When Na3PuBr6 (space group R3) is calculated with r2SCAN+U, the magnetic moment is 5.0 μB per formula unit.

When MnFe2Co (space group I4/mmm, No. 139) is calculated with DFT-LDA (remark: doubtful: the run may have ended in a false, metastable or unconverged electronic or spin state), the magnetic moment is 0.00 μB/formula unit.

We ran r2SCAN+rVV10 on Zr2Br3Cl3 (space group P-62m, No. 189) and found that its magnetic moment per formula unit is 0.00 μB.

When CuCdO2 (space group I4/mcm, No. 140) is calculated with r2SCAN meta-GGA, the total magnetic moment per formula unit is 0.00 μB.

We ran r2SCAN+rVV10 on InGeI3 (space group R-3, No. 148) and found that its net moment per formula unit is 0.00 μB.

We ran r2SCAN+rVV10 on Ba2Sn2Bi (space group Immm, No. 71) and found that its net magnetic moment is 0.00 μB per formula unit.

When L21 Ni2MnGa is calculated with DFT (PBEsol), the total magnetic moment per formula unit is 3.99 μB.

We ran r2SCAN meta-GGA on TlPdF6 (space group P-1, No. 2) and found that its magnetic moment is 0.00 μB/formula unit.

When Ni5Mo9O32 (space group P2, No. 3) is calculated with r2SCAN+U+rVV10, the total magnetic moment is 0.00 μB per formula unit.

When CuHg2GaSe4 (space group I-4, No. 82) is calculated with r2SCAN+rVV10, the total spin moment is 0.00 μB/formula unit.

We ran PBEsol+SOC on GdOF (space group Cmme) and found that its net magnetic moment is 0.00 μB per formula unit.

We ran r2SCAN meta-GGA on orthorhombic triiron boride and found that its magnetic moment is 7.18 μB/formula unit.